First-principles data

We ran DFT-r2SCAN on Hf₂CN (space group R3̄m, #166) and found that its ε_2 at 3 eV excluding the intraband (Drude) term is 3.4 and its ε_2 at 5 eV excluding the intraband (Drude) term is 6.8.

When In₃La (space group Pm3̄m, #221) is calculated with DFT-r2SCAN, the ε_2 at 3 eV excluding the intraband (Drude) term is 6.2 and the ε_2 at 5 eV excluding the intraband (Drude) term is 8.4.

When Ag₂Pd₆BAs (space group R3̄, #148) is calculated with DFT-r2SCAN, the ε_2 at 3 eV excluding the intraband (Drude) term is 12 and the ε_2 at 5 eV excluding the intraband (Drude) term is 6.2.

We ran DFT-r2SCAN on LaPd3Zn9 (space group C2/m) and found that its ε_2 at 3 eV excluding the intraband (Drude) term is 9.0 and its ε_2 at 5 eV excluding the intraband (Drude) term is 6.2.